* tetragonal Pb3S2Se2Sn5Te4 (space group I4mm, no. 107): DFT-PBEsol conventional cell volume 929.1 Å³, number of atoms in the cell 32
* tetragonal Al4Fe3 (space group I4/mmm, no. 139): DFT-PBEsol volume of the conventional unit cell (Z = 2) 173.5 Å³
* monoclinic CuMnOSe (space group P2_1/m, no. 11): r2SCAN+rVV10 conventional cell volume (Z = 4) 254.4 Å³, volume per atom 15.90 Å³
* hexagonal NV2: DFT-r2SCAN unit cell volume 92.97 Å³, number of formula units Z 3
* rhombohedral Ca2O6TaZr (space group R3, no. 146): OFR2 volume of the conventional unit cell (hexagonal axes, 30 atoms) 382.3 Å³
* tetragonal Al2Cu2Hf2IrPt (space group P4mm, no. 99): DFT-PBEsol unit cell volume (Z = 1) 123.3 Å³
* monoclinic Fe2I8KNa (space group C2/m, no. 12): r2SCAN+U+rVV10 cell volume 1014 Å³, number of atoms in the cell 24
* tetragonal CdHg4SSe4 (space group I-4m2, no. 119): r2SCAN+rVV10 unit cell volume 563.4 Å³, number of atoms in the cell 20, volume per atom 28.17 Å³
* monoclinic Cu2Se3SnTeZn (space group Cm, no. 8): r2SCAN+rVV10 volume of the unit cell 385.0 Å³, number of formula units Z 2, volume per atom 24.06 Å³
* triclinic Dy4HfMg2O12Zr (space group P-1, no. 2): r2SCAN+rVV10 volume of the conventional unit cell 239.6 Å³, number of formula units Z 1
* rhombohedral CPb8Si7 (space group R3m, no. 160): PET-OMat-S (machine-learned potential) cell volume V (hexagonal axes) 1404 Å³, number of atoms in the cell 48
* tetragonal BaFLaS2 (space group P4/nmm, no. 129): DFT-PBEsol volume of the conventional unit cell 251.3 Å³, number of atoms in the cell 10
* orthorhombic GeO4Sn (space group Cmmm, no. 65): rigid-ion Morse (force field) cell volume V 127.6 Å³, number of formula units Z 2, volume per atom 10.64 Å³
* hexagonal BiKZn (space group P6_3/mmc, no. 194): r2SCAN+rVV10 volume of the conventional unit cell (6 atoms) 195.7 Å³
* hexagonal Ge2La3RhSn3 (space group P-62m, no. 189): DFT-r2SCAN unit cell volume (9 atoms) 226.5 Å³
* monoclinic C3Cl3N3 (space group C2/c, no. 15): r2SCAN+D4 unit cell volume (36 atoms) 614.9 Å³, volume per atom 17.08 Å³
* monoclinic CrF6Na3 (space group P2_1/c, no. 14): r2SCAN+U unit cell volume (20 atoms) 242.8 Å³, volume per atom 12.14 Å³
* triclinic Cs2O14Pu3Se2 (space group P-1, no. 2): DFT-r2SCAN volume of the unit cell 405.3 Å³, number of atoms in the cell 21, volume per atom 19.30 Å³
* triclinic B14Ca6O42TcZr7 (space group P1, no. 1): DFT-r2SCAN volume of the unit cell 781.9 Å³, number of formula units Z 1
* Sc2RuNi (space group P4/mmm): SevenNet-0 (machine-learned potential) cell volume 65.44 Å³, number of formula units Z 1, volume per atom 16.36 Å³
* trigonal Al2FeOZr4 (space group P-3m1, no. 164): DFT-r2SCAN volume of the conventional unit cell 138.7 Å³, number of formula units Z 1
* CuZnIn (space group F-43m): DFT-HSE06 cell volume V (Z = 4) 222.4 Å³
* orthorhombic Ag2CaGeS4 (space group I222, no. 23): DFT-HSE06 volume of the conventional unit cell (16 atoms) 357.4 Å³
* monoclinic Ni2Sb2Se5 (space group P2_1/m, no. 11): r2SCAN+rVV10 unit cell volume (18 atoms) 386.6 Å³
* ScV2B6 (space group P6/mmm): r2SCAN+D3(BJ)-ATM unit cell volume (9 atoms) 74.97 Å³
* hexagonal Na3P (space group P6_3/mmc, no. 194): PET-MAD-S 1.6 (machine-learned potential) cell volume V 184.6 Å³, number of formula units Z 2
* rock-salt AgF (space group Fm-3m, no. 225): CHGNet 0.3.0 (machine-learned potential) unit-cell volume (Z = 4) 129.9 Å³
* monoclinic Ca3Ge4In2 (space group C2/m, no. 12): DFT-r2SCAN cell volume V 438.5 Å³, number of formula units Z 2, volume per atom 24.36 Å³
* trigonal Cd3STe2 (space group P3m1, no. 156): DFT-HSE06 cell volume 191.2 Å³, number of atoms in the cell 6, volume per atom 31.87 Å³
* hexagonal Al6MnPb2 (space group P-62m, no. 189): r2SCAN+rVV10 cell volume 175.8 Å³, number of atoms in the cell 9
* fluorite-type H2Nb: DFT-PBE unit-cell volume (12 atoms) 94.56 Å³
* L21 Co2ScSn: DFT-PBEsol cell volume V 229.1 Å³, number of formula units Z 4, volume per atom 14.32 Å³